{"compound": "Cu2CdSiTe2S2", "space_group": "C2", "method": "r2SCAN+rVV10", "energy of formation [eV per atom]": -0.4}
{"compound": "SrCoO2F", "space_group": "Pnma", "method": "r2SCAN+U", "energy of formation [eV per atom]": -2.5}
{"compound": "Sc2Ir12P7", "space_group": "P-6", "method": "r²SCAN", "energy of formation [eV per atom]": -0.7}
{"compound": "YbGd2In3", "space_group": "P-3m1", "method": "mBEEF", "remark": "doubtful: it includes the strain energy of another functional's geometry", "energy of formation [eV per atom]": -0.6}
{"compound": "ordered Cd0.125Zn0.875Se", "space_group": "P3m1", "method": "r2SCAN-L", "remark": "doubtful: it includes the strain energy of another functional's geometry", "energy of formation [eV per atom]": -0.8}
{"compound": "CuIn3Sb2Te2", "space_group": "P-4m2", "method": "BEEF-vdW", "energy of formation [eV per atom]": -0.2}
{"compound": "Mg2Y3Sc", "space_group": "P4/mmm", "method": "DFT-LDA", "energy of formation [eV per atom]": 0.0}
{"compound": "CaRh2In3", "space_group": "Cmcm", "method": "r²SCAN", "energy of formation [eV per atom]": -0.5}
{"compound": "Ir3Si2", "space_group": "P-3m1", "method": "HSE", "remark": "doubtful: it includes the strain energy of another functional's geometry", "energy of formation [eV per atom]": -0.8}
{"compound": "BeAsP", "space_group": "Pna2_1", "method": "HSE", "energy of formation [eV per atom]": -0.3}
{"compound": "K2CAs2", "space_group": "C2/m", "method": "HSE", "energy of formation [eV per atom]": 0.0}
{"compound": "FrAl(NH2)4", "space_group": "P4/n", "method": "r2SCAN+rVV10", "energy of formation [eV per atom]": -0.6}